Calculated properties

| Formula | Space group | System | Theory | Remark | Coefficient of the T-linear term in the electronic heat capacity [mJ/(mol K²)] | observed |
|---|---|---|---|---|---|---|
| NbN | P-62m | - | PBEsol+DMFT | - | 0.540 | NbN (phase not stated): Sommerfeld coefficient 2.6 mJ/(mol K²) (low-temperature specific heat) |
| Ti6Ga2C | Fm-3m | (111) surface, d_slab = 9.4 Å | PBEsol+DMFT | - | 49.797 | - |
| V4Pd4AgAu3 | C2 | - | PBEsol+DMFT | - | 38.24 | - |
| Ru3Co4Sn2 | P-3m1 | - | PBEsol+DMFT | not the ground state | 62.901 | - |
| MoIrNiZn | I-4m2 | same cell size and shape as TaIrNiZn | PBEsol+DMFT | - | 14.356 | - |
| Pt3Rh | Pm-3m | - | PBEsol+DMFT | - | 20.180 | - |
| ZrNi2Si2 | I4/mmm | - | PBEsol+DMFT | - | 6.340 | - |
| ZrVSi | P4/nmm | - | PBEsol+DMFT | - | 3.924 | - |